SrPt5Al2 [Immm] by DFT-r2SCAN => cell volume 282.2 Å³, number of atoms in the cell 16
Pd₄Te [Fdd2] by DFT-r2SCAN => cell volume (40 atoms) 662.4 Å³